ZnSrSbH (space group P3m1, #156) was studied in GGA-PBEsol, where its second-order elastic constant C13 equals 23.75 GPa, its second-order elastic constant C33 equals 60.78 GPa, its second-order elastic constant C44 equals 35.49 GPa, its Poisson's ratio from the Hill-averaged bulk and shear moduli equals 0.214, its polycrystalline longitudinal elastic wave velocity vl equals 4.102 km/s and its transverse elastic wave velocity in the polycrystal equals 2.475 km/s.
ScS (space group P63/mmc, #194) was studied in r2SCAN+rVV10, where its second-order elastic constant C13 equals 77.66 GPa, its second-order elastic constant C33 equals 212.4 GPa, its second-order elastic constant C44 equals 90.33 GPa, its Poisson's ratio from the Hill-averaged bulk and shear moduli equals 0.231, its polycrystalline longitudinal elastic wave velocity vl equals 7.523 km/s and its transverse elastic wave velocity in the polycrystal equals 4.450 km/s.
Al2CO (space group I-42d, #122) was studied in GGA-PBEsol, where its second-order elastic constant C13 equals 120.9 GPa, its second-order elastic constant C33 equals 263.1 GPa, its second-order elastic constant C44 equals 120.3 GPa and its Poisson's ratio from the Hill-averaged bulk and shear moduli equals 0.290.
AlZn2AuTe4 (space group I-42m, #121) was studied in optPBE-vdW, where its second-order elastic constant C13 equals 36.39 GPa, its second-order elastic constant C33 equals 60.14 GPa, its second-order elastic constant C44 equals 26.22 GPa, its Poisson's ratio from the Hill-averaged bulk and shear moduli equals 0.310, its polycrystalline longitudinal elastic wave velocity vl equals 3.457 km/s and its transverse elastic wave velocity in the polycrystal equals 1.815 km/s.
Cu2AgPt (space group P4/mmm, #123) was studied in GGA-PBEsol, where its second-order elastic constant C13 equals 160.4 GPa, its second-order elastic constant C33 equals 184.1 GPa, its second-order elastic constant C44 equals 93.53 GPa, its Poisson's ratio from the Hill-averaged bulk and shear moduli equals 0.355, its polycrystalline longitudinal elastic wave velocity vl equals 4.351 km/s and its transverse elastic wave velocity in the polycrystal equals 2.063 km/s.